Computed values

Compound	Symmetry	Theory	Hyperbolic bandwidth [eV]	CIE 1976 a,b chroma	Lightness L*	red–green coordinate a*	CIE b*	Lowest of the three principal plasma energies [eV]
Sc2RuAl3	P63/mmc	r²SCAN+rVV10	0.00	4	79	1	4	2.29
tetragonal Na3Cd5	I-4m2	r²SCAN+rVV10	0.00	2	91	1	1	3.44